First-principles data

r²SCAN run on GdCuSi (P6₃/mmc) finished: shear elastic modulus = 45 GPa
r²SCAN run on half-Heusler ZrCoSb finished: crystal density = 8.09 g/cm^3, formation energy ΔE_cp relative to the most competing phases = -222 meV atom⁻¹, cohesive energy (E_coh) = 5.09 eV atom⁻¹
G0W0 with spin-orbit coupling run on hexagonal Ge₂Sb₂TeSe₄ finished: calculated band gap = 0.6 eV
GGA-PBEsol run on Rb₂PtC₂ (P-3m1) finished: effective mass of electrons = 0.27 m_e